Computed values

## Sc6Ge2SbSe3 (C2/m)
r2SCAN meta-GGA results
reflectance (λ = 450 nm): 39 %
reflectance (λ = 550 nm): 39 %
reflectance (λ = 633 nm): 44 %
reflectance (λ = 650 nm): 44 %

## Mn2Co2Ni2InAl (P-4m2)
r2SCAN meta-GGA results
reflectance (λ = 450 nm): 40 %
reflectance (λ = 550 nm): 52 %
reflectance (λ = 633 nm): 55 %
reflectance (λ = 650 nm): 54 %

## HfCoPtZn (F-43m)
r2SCAN meta-GGA results
reflectance (λ = 450 nm): 45 %
reflectance (λ = 550 nm): 48 %
reflectance (λ = 633 nm): 49 %
reflectance (λ = 650 nm): 50 %

## CuTa2Se5 (Cmcm)
r2SCAN+rVV10 results
reflectance (λ = 450 nm): 37 %
reflectance (λ = 550 nm): 35 %
reflectance (λ = 633 nm): 41 %
reflectance (λ = 650 nm): 40 %

## Ti2WGe2 (P4/mbm)
r2SCAN meta-GGA results
reflectance (λ = 450 nm): 47 %
reflectance (λ = 550 nm): 48 %
reflectance (λ = 633 nm): 50 %
reflectance (λ = 650 nm): 50 %

## Tm2Au2Sn (P4_2/mnm)
r2SCAN meta-GGA results
reflectance (λ = 450 nm): 58 %
reflectance (λ = 550 nm): 63 %
reflectance (λ = 633 nm): 59 %
reflectance (λ = 650 nm): 59 %

## Pd12CuAl3 (P4/mmm)
r2SCAN meta-GGA results
reflectance (λ = 450 nm): 58 %
reflectance (λ = 550 nm): 63 %
reflectance (λ = 633 nm): 64 %
reflectance (λ = 650 nm): 63 %

## Ba2Zn2In (Cmmm)
r2SCAN meta-GGA results
reflectance (λ = 450 nm): 55 %
reflectance (λ = 550 nm): 62 %
reflectance (λ = 633 nm): 61 %
reflectance (λ = 650 nm): 62 %

## MgPt5Bi (P4/mmm)
r2SCAN meta-GGA results
reflectance (λ = 450 nm): 66 %
reflectance (λ = 550 nm): 67 %
reflectance (λ = 633 nm): 66 %
reflectance (λ = 650 nm): 66 %

## ScPd2AgAl2 (P-3m1)
r2SCAN meta-GGA results
reflectance (λ = 450 nm): 40 %
reflectance (λ = 550 nm): 50 %
reflectance (λ = 633 nm): 62 %
reflectance (λ = 650 nm): 65 %

## TaAu2Zn (P4/mmm)
r2SCAN meta-GGA results
reflectance (λ = 450 nm): 42 %
reflectance (λ = 550 nm): 45 %
reflectance (λ = 633 nm): 59 %
reflectance (λ = 650 nm): 62 %

## Mg2TiRh4Ga (P4/mmm)
r2SCAN meta-GGA results
reflectance (λ = 450 nm): 53 %
reflectance (λ = 550 nm): 50 %
reflectance (λ = 633 nm): 51 %
reflectance (λ = 650 nm): 51 %